Simulation summary

Crystal & Space group & Case & Method & Remark & Result \\
\hline
C$_{12}$H$_{18}$N$_{4}$O$_{2}$ & No. 15 & - & r²SCAN+rVV10 shifted to the HSE06 gap & - & photon energy at which the direct absorption coefficient reaches 1 μm⁻¹ 4.53 eV; computed offset of the absorption onset above the band gap 0.00 eV; photon energy at which the direct absorption coefficient reaches 10 μm⁻¹ 4.56 eV; direct absorption coefficient at 589 nm 0.00 per μm; ideal solar cell efficiency η (thickness L = 0.5 μm, direct absorption) 0.0 % \\
HfGa3 on AlGaN2(0001) & - & - & DFT-r2SCAN & - & interfacial energy σ 1.05 J/m² \\
K$_{2}$ZnCr$_{4}$O$_{14}$·2H$_{2}$O & No. 2 & - & DFT-r2SCAN & - & ∂E$_{g}$/∂p -21.0 meV/GPa; computed ∂E$_{g}$/∂(ln V) 0.54 eV; computed volume deformation potential of the minimum direct band gap 0.63 eV; bulk modulus 25.9 GPa \\
Ca2TiO4 & Pnma & Nb on Ti's site & r²SCAN with HSE06 band edges & - & emission FWHM at 300 K for hole capture in charge state 0 0.77 eV \\
HfGeF8 & Pmma & - & r²SCAN+rVV10 & - & average volume per atom 11.7 Å^3/atom \\
V-Ni-Ir compound V$_{3}$NiIr$_{2}$ & No. 65 & - & DFT-r2SCAN & - & reflectivity (450 nm) 64 %; reflectivity (550 nm) 64 %; reflectivity (633 nm) 63 %; reflectivity (650 nm) 62 % \\
layered perovskite Sr2RuO4 & I4/mmm & - & DFT-HSE06 & - & computed spin-resolved band gap (one channel) 1.49 eV \\
Ba-Pt-Ga compound BaPtGa$_{3}$ & No. 107 & - & DFT-r2SCAN & - & E$_{f}$ -0.71 eV atom⁻¹ \\
magnesium molybdenum oxide (MgMo$_{2}$O$_{7}$) & No. 4 & p-type transport & r²SCAN+SOC & The holes are so heavy that they may hop rather than move in bands, which the calculation assumes & thermopower at 900 K for a doping level of 1e+18 cm⁻³ 883 μV/K; thermopower at 900 K for a doping level of 1e+19 cm⁻³ 685 μV/K; thermopower at 900 K for a doping level of 1e+20 cm⁻³ 487 μV/K; thermopower at 900 K for a doping level of 1e+21 cm⁻³ 288 μV/K \\
GeReS3 & P1 & - & vdW-DF-cx & - & net magnetic moment μ 0.00 μ_B/atom \\
Pm3AuO6 & P-1 & - & DFT-r2SCAN & - & density of states effective mass for electrons 3.8 m0; effective density of states at the conduction band edge at 300 K 1.8e+20 cm^-3; E$_{CB2}$ − E$_{CB1}$ 2.75 eV; hole effective mass m$_{h}$* 2.0 m0; hole DOS mass m$_{dh}$ 2.8 m0; N$_{v}$ at 300 K 1.2e+20 cm^-3 \\
Cu3Mn(SeO3)4 & P-1 & - & r²SCAN+U & - & average electron effective mass 3.40 m0 \\